1. strontium gold oxide Sr2AuO3 [C2/m, monoclinic]: r2SCAN with independent particles and HSE06's gap spread of the onset of absorption between polarisations 1.20 eV, electronic permittivity by independent particles 6.20, limiting solar efficiency of a film 500 nm thick 18.8 %, absorption coefficient at 589 nm 0.00 per μm
2. foordite (SnNb2O6): r2SCAN with independent particles and HSE06's gap spread of the onset of absorption between polarisations 0.22 eV, electronic permittivity by independent particles 6.00, limiting solar efficiency of a film 500 nm thick 9.6 %, absorption coefficient at 589 nm 0.00 per μm